Computed values

- SrCaCu4Al2 (P-6m2): r2SCAN meta-GGA energy above the hull (EAH) 1 meV atom⁻¹, E_coh per atom 3.60 eV per atom, D(E_F) 0.40 per eV per atom, bare Sommerfeld coefficient 7.60 mJ/(mol K²), ρ 4.48 g/cm³
- YMoON2 (P1): r2SCAN meta-GGA energy above the hull (EAH) 100 meV atom⁻¹, E_coh per atom 6.17 eV per atom, D(E_F) 0.25 per eV per atom, bare Sommerfeld coefficient 2.95 mJ/(mol K²), ρ 6.38 g/cm³
- PS5Y6 (C2/m): r2SCAN meta-GGA energy above the hull (EAH) 0.0 meV atom⁻¹, E_coh per atom 5.81 eV per atom, D(E_F) 0.39 per eV per atom, bare Sommerfeld coefficient 10.9 mJ/(mol K²), ρ 4.68 g/cm³
- PSb3Ti5 (P63/mcm): r2SCAN meta-GGA energy above the hull (EAH) 50 meV atom⁻¹, E_coh per atom 4.57 eV per atom, D(E_F) 0.70 per eV per atom, bare Sommerfeld coefficient 14.94 mJ/(mol K²), ρ 6.66 g/cm³, ΔH_f (incl. SOC) -0.743 eV per atom
- Co2ScSi4 (Pnma): r2SCAN meta-GGA energy above the hull (EAH) 27 meV atom⁻¹, E_coh per atom 5.15 eV per atom, D(E_F) 0.24 per eV per atom, bare Sommerfeld coefficient 3.99 mJ/(mol K²), ρ 5.04 g/cm³
- MnTi3 (P4/mmm): r2SCAN meta-GGA energy above the hull (EAH) 49 meV atom⁻¹, E_coh per atom 4.33 eV per atom, D(E_F) 0.84 per eV per atom, bare Sommerfeld coefficient 7.92 mJ/(mol K²), ρ 5.40 g/cm³
- Co3Si2Y (P6/mmm): r2SCAN meta-GGA energy above the hull (EAH) 46 meV atom⁻¹, E_coh per atom 5.19 eV per atom, D(E_F) 0.40 per eV per atom, bare Sommerfeld coefficient 5.64 mJ/(mol K²), ρ 6.67 g/cm³
- BCaCo2P (I4mm): r2SCAN meta-GGA energy above the hull (EAH) 64 meV atom⁻¹, E_coh per atom 4.82 eV per atom, D(E_F) 0.31 per eV per atom, bare Sommerfeld coefficient 3.65 mJ/(mol K²), ρ 4.94 g/cm³